First-principles data

* La3NiInS7 in P63: HSE06 hybrid DFT calculated smallest valence-to-conduction band separation at the same k-point 2.13 eV
* diamond cubic Si: HSE06 hybrid DFT calculated smallest valence-to-conduction band separation at the same k-point 3.31 eV, calculated E_g (with SOC) 1.12 eV [observed: smallest direct gap = 3.4 eV (300 K), band gap = 1.1 eV (diamond structure, 0 K)]
* C7H8CuIN2O in P-1, No. 2: HSE06 hybrid DFT calculated smallest valence-to-conduction band separation at the same k-point 2.84 eV, calculated E_g (with SOC) 2.75 eV, calculated lowest direct bandgap including spin-orbit interaction 2.79 eV
* Ce2(CN2)NBr in Cmmm: r2SCAN meta-GGA calculated smallest valence-to-conduction band separation at the same k-point 0.20 eV
* YScHfSe5 in Fddd, No. 70: r2SCAN+rVV10 calculated smallest valence-to-conduction band separation at the same k-point 1.12 eV
* Cr2SeS3 in P3m1, No. 156: r2SCAN+rVV10 calculated smallest valence-to-conduction band separation at the same k-point 0.49 eV
* HgCl2 in P42/mnm: HSE06 hybrid DFT calculated smallest valence-to-conduction band separation at the same k-point 3.96 eV [observed: HgCl2 (Pnma): band gap = 4.4 eV]
* PoS2 in P-3m1, No. 164: HSE06+D3 calculated smallest valence-to-conduction band separation at the same k-point 1.11 eV, calculated E_g (with SOC) 0.20 eV, mass per unit volume 6.18 g/cm^3
* scheelite-type BaWO4 in I41/a, No. 88: HSE06 hybrid DFT calculated smallest valence-to-conduction band separation at the same k-point 6.36 eV
* Ba3In2O5Cl2 in I4/mmm, No. 139: r2SCAN meta-GGA calculated smallest valence-to-conduction band separation at the same k-point 2.95 eV
* SrCu2O3 in Cmmm, No. 65: r2SCAN meta-GGA calculated smallest valence-to-conduction band separation at the same k-point 1.23 eV
* KMnP in P4/nmm, No. 129: HSE06 hybrid DFT calculated smallest valence-to-conduction band separation at the same k-point 2.05 eV
* InVO4 in Cmcm: HSEsol calculated smallest valence-to-conduction band separation at the same k-point 4.88 eV, calculated E_g (with SOC) 4.88 eV, mass per unit volume 4.80 g/cm^3, formation energy with respect to competing phases -36 meV atom⁻¹ [observed: InVO4 (phase not stated): density = 4.61 g/cm³ (crystalline phase)]
* NaInSi2O6 in C2/c: HSE06 hybrid DFT calculated smallest valence-to-conduction band separation at the same k-point 5.72 eV
* K2InSb in Pbcm, No. 57: HSE06 hybrid DFT calculated smallest valence-to-conduction band separation at the same k-point 0.18 eV, calculated E_g (with SOC) 0.12 eV, calculated lowest direct bandgap including spin-orbit interaction 0.13 eV
* Fr2CeCuCl6 in Fm-3m, No. 225: HSE06 hybrid DFT calculated smallest valence-to-conduction band separation at the same k-point 3.93 eV